First-principles data

HfNi2Si2 (hafnium nickel silicide) (space group #139) / PBEsol+DMFT / electronic heat capacity coefficient γ 5.780 mJ/(mol K²)
Mg-Pt-Cu compound Mg6Pt5Cu (space group #10) / r²SCAN / energy above hull 16 meV/atom / cohesive energy 4.33 eV/atom / states at Fermi level 0.22 per eV per atom / unenhanced Sommerfeld coefficient 6.4 mJ/(mol K²) / density 10.63 g/cm³ / formation energy with spin-orbit coupling -0.750 eV/atom